According to r²SCAN, HfFeSi (space group Pnma) has a phonon free energy F<sub>ph</sub>(50 K) of 43 meV/atom, a phonon free energy F<sub>ph</sub>(100 K) of 40 meV/atom, a phonon free energy F<sub>ph</sub>(200 K) of 27 meV/atom, a phonon free energy F<sub>ph</sub>(298 K) of 4 meV/atom, a phonon free energy F<sub>ph</sub>(600 K) of -109 meV/atom and a phonon free energy F<sub>ph</sub>(1000 K) of -315 meV/atom. At the r²SCAN level, Al11O15N (space group P1) shows a number of 3p electrons per aluminum atom in filled states of 0.7, a mean energy of the filled aluminum 3p states measured from the valence band edge of -4.56 eV, a number of 2p electrons per oxygen atom in filled states of 5.2, a mean energy of the filled oxygen 2p states measured from the valence band edge of -3.65 eV, a number of 2p electrons per nitrogen atom in filled states of 4.7 and a mean energy of the filled nitrogen 2p states measured from the valence band edge of -1.21 eV. According to r2SCAN+U, Ba3 O9 Sr1 U2 (space group C2) has an elastic constant C<sub>44</sub> of 49.4 GPa, an elastic constant C<sub>55</sub> of 44.1 GPa, an elastic constant C<sub>66</sub> of 40.3 GPa, an elastic constant C<sub>15</sub> of -4.7 GPa, an elastic constant C<sub>25</sub> of -5.7 GPa and an elastic constant C<sub>35</sub> of -1.5 GPa. According to r2SCAN+rVV10, Rb2 Se6 Ti1 U2 (space group C2/m) has a uranium 6d density of states at the Fermi energy per eV per uranium atom of 0.11, a uranium 5f density of states at the Fermi energy per eV per uranium atom of 0.65, a titanium 3d density of states at the Fermi energy per eV per titanium atom of 0.75 and a selenium 4p density of states at the Fermi energy per eV per selenium atom of 0.049. At the r2SCAN+rVV10 level, α-Mg<sub>3</sub>Sb<sub>2</sub>(0001) with a fcc gold(111) overlayer (remark: this method failed a lab check: work of separation) shows an interfacial work of separation of 1.63 J/m2. At the TM level, Nb1 Pd2 Si2 W1 (space group P2<sub>1</sub>/m) (remark: doubtful: it includes the strain energy of another functional's geometry) shows an E<sub>form</sub> of -0.54 eV/atom. According to r²SCAN, Na1 Nd1 O8 S2 (space group P-1) has a centre of the most intense infrared absorption band of 1095 cm^-1, an IR intensity of the most intense mode of 1869 km/mol, an IR intensity summed over all modes of 7514 km/mol and a highest polar LO phonon frequency of 1248 cm^-1. According to r2SCAN with HSE06 band edges, Ta on the Li site (Ta<sub>Li</sub>) in trigonal LiNbO<sub>3</sub> (remark: further charges may be stable) has a zero-phonon transition energy for hole capture by the q = +3 defect of 4.10 eV, a Franck-Condon shift d<sub>FC</sub> for capture of a hole by a center of charge +3 of 0.63 eV, a mean phonon energy E<sub>ph</sub> for capture of a hole by the +3 charge state of 77 meV, a lower bound on the Huang–Rhys factor S for hole capture in charge state +3 of 8.1, a classical barrier for nonradiative hole capture in charge state +3 of 4.79 eV and a luminescence peak if a centre of charge +3 captures a hole radiatively of 3.47 eV. According to r²SCAN, Co2 Cr1 Zn1 (space group P4/mmm) has an electric field gradient (EFG) V<sub>zz</sub> at chromium nuclei of -1.99 ×10²¹ V/m², an EFG asymmetry parameter η at the Cr site of 0.18, a Cr quadrupolar coupling magnitude of 7.23 MHz, a maximum chromium nuclear quadrupole resonance (NQR) frequency of 3.64 MHz, an electric field gradient (EFG) V<sub>zz</sub> at cobalt nuclei of 2.41 ×10²¹ V/m² and an EFG asymmetry parameter η at the Co site of 0.05. According to r²SCAN, Hf4 Mn1 Sb2 (space group I4/mcm) has a V/N of 22.1 Å³/atom. At the HSE06+SOC level, holes in BaSb (space group P-62m) shows an absolute Seebeck coefficient S(T = 300 K) at doping level N = 1e+18 cm⁻³ of 420 μV K⁻¹, an absolute Seebeck coefficient S(T = 300 K) at doping level N = 1e+19 cm⁻³ of 229 μV K⁻¹ and an absolute Seebeck coefficient S(T = 300 K) at doping level N = 1e+20 cm⁻³ of 80 μV K⁻¹. According to r2SCAN+SOC, I3 Nb1 O1 (space group C2) (remark: The undoped crystal's own electrons and holes change the coefficient by 10 μV/K or more up to 10¹⁹ per cm³ at 900 K, and the second set's often at heavier doping and lower temperature too. Those values hang on the gap, and on giving electrons and holes the same relaxation time. r2SCAN usually makes a gap too narrow. HSE06 gives these bands a gap of 1.42 eV) has an intrinsic σ/τ along the most conductive axis at 600 K of 0.0046 ×10¹⁸ per Ω m s, an intrinsic σ/τ along the most conductive axis at 900 K of 0.14 ×10¹⁸ per Ω m s, an undoped electrical conductivity over relaxation time along the second principal axis at 600 K of 0.0011 ×10¹⁸ per Ω m s, an undoped electrical conductivity over relaxation time along the second principal axis at 900 K of 0.027 ×10¹⁸ per Ω m s, a smallest principal value of intrinsic σ/τ at 600 K of 0.00041 ×10¹⁸ per Ω m s and a smallest principal value of intrinsic σ/τ at 900 K of 0.013 ×10¹⁸ per Ω m s. According to r2SCAN+rVV10, Rb2 Se4 Te1 (space group C2/m) (at 300 K) has a lattice thermal conductivity along the a axis of 1.0 W/m-K, a b-direction phonon thermal conductivity k<sub>ph</sub> of 0.86 W/m-K and a κ<sub>L</sub> along c of 1.3 W/m-K. At the r²SCAN level, Ge1 Mn2 V1 (space group Fm-3m) shows a V/N of 13.9 Å³/atom. According to r2SCAN+rVV10, Se4 Sn1 Tl2 U1 (space group P2/m) has an energy above the convex hull of 8 meV/atom, a cohesion energy of 4.01 eV/atom and a density ρ of 7.59 g/cm^3. At the r²SCAN level, Co4AgGa5 (space group P4/mmm) shows a number of 4p electrons per gallium atom in filled states of 2.4 and a DOS-weighted average of E − E<sub>F</sub> over occupied Ga 4p states of -4.59 eV. At the r²SCAN level, Cd2 Hg2 Mg1 Se5 (space group Imm2) shows an energy relative to the I-4m2 ordering of 0.742 meV/atom. According to r²SCAN, a random substitutional alloy of Ni<sub>0.733</sub>Co<sub>0.267</sub>Al (space group Pm-3m) has an average nearest-neighbor distance d(Ni–Al) of 2.48 Å and an average nearest-neighbor distance d(Co–Al) of 2.48 Å. According to r2SCAN+U, Ni2 O5 Sr3 (space group Immm) has a highest polar LO phonon frequency of 670 cm^-1. According to r2SCAN+U, Al1 Cu1 La2 O6 (space group P2<sub>1</sub>/c) has a compression modulus of 140 GPa. According to r²SCAN, In2 Sn1 (space group I4/mmm) has a lightness in the CIE L*a*b* color space of 95, a CIELAB red-green coordinate a* of 0.00, a CIE b* of 0.00 and a C* of 1. According to HSE06, holes in NdOCl (space group P4/nmm) has an absolute Seebeck coefficient S(T = 300 K) at doping level N = 1e+18 cm⁻³ of 748 μV K⁻¹, an absolute Seebeck coefficient S(T = 300 K) at doping level N = 1e+19 cm⁻³ of 549 μV K⁻¹, an absolute Seebeck coefficient S(T = 300 K) at doping level N = 1e+20 cm⁻³ of 353 μV K⁻¹ and an absolute Seebeck coefficient S(T = 300 K) at doping level N = 1e+21 cm⁻³ of 170 μV K⁻¹. According to vdW-DF3-opt1, Ge2 Hf1 O8 Ti1 (space group I-4) (at 2 GPa) has a V/N of 9.8 Å³/atom. According to r2SCAN shifted to the HSE06 gap, Bi<sub>2</sub>CmO<sub>4</sub>At (space group P4/mmm) has a theoretical absorption edge offset above E<sub>g</sub> of 1.16 eV, a direct absorption onset at α = 10 μm⁻¹ of 3.55 eV, an absorption coefficient at 589 nm from direct transitions of 0.0079 per μm and an ideal solar cell efficiency for a 0.5 μm thick absorber with direct absorption only of 6.5 %.